With HSE06 hybrid DFT, we obtain for CdSnTeO6 in P312 a unit-cell volume (Z = 1) of 116.6 Å³.
With r2SCAN meta-GGA, we obtain for La2Co3Ge in R-3m a unit-cell volume (hexagonal axes, 18 atoms) of 333.4 Å³.
With MACE-MPA-0 (machine-learned potential), we obtain for HfZrIrCo in F-43m (remark: not the ground state) a unit-cell volume (Z = 4) of 274.5 Å³.
With TM, we obtain for Nb2Cu in I4/mcm a unit-cell volume of 190.3 Å³, a number of atoms in the cell of 12 and a volume per atom of 15.86 Å³.
With MACE-MPA-0 (machine-learned potential), we obtain for ScCdPd4 in F-43m a cell volume of 421.8 Å³ and a number of formula units Z of 4.
Calculations on NbOI2 in C2 with HSE06+D3 yield a cell volume V (Z = 4) of 411.4 Å³ and a volume per atom of 25.71 Å³.
Calculations on SrMgZn3O5 in Cm with r2SCAN meta-GGA yield a unit cell volume (Z = 2) of 228.3 Å³.
Calculations on Mg30CdCoO32 in P4/mmm with r²SCAN+U yield a volume of the conventional unit cell (Z = 1) of 604.8 Å³.